At the r2SCAN level, ZrFe4Ag (F-43m) shows an atomic volume of 14 Å^3/atom.

According to r²SCAN+rVV10, Ca4BiAsN (Cmcm) has an atomic volume of 25 Å^3/atom.

According to LDA, NbSTe (P3m1) has an atomic volume of 22 Å^3/atom.

According to r²SCAN+rVV10, KBiHgS3 (P21/m) has an atomic volume of 28 Å^3/atom.